First-principles data

Compound  Symmetry  Theory  Unit-cell volume [Å³]  Number of atoms in the cell  Volume per atom [Å³]
CsRbLi2S2  P4mm, No. 99  vdW-DF2  158.1  6  26.35